Computed values

| Compound | Symmetry | Method | First-neighbor distance r(Sc–Te) [angstrom] | First-neighbor distance r(La–Te) [angstrom] |
|---|---|---|---|---|
| La3ScTe4 | No. 65 | r2SCAN+rVV10 | 3.03 | 3.17 |